When Zn4In2O7 in P63/mmc is calculated with the learned potential PET-MAD, at its own relaxed structure and not DFT's, the volume in a learned potential, at its own relaxed structure is 12.62 Å³ per atom, the formation energy in a learned potential, at its own relaxed structures is -1.655 eV per atom and the energy above rivals in a learned potential, at its own relaxed structures is 80 meV per atom.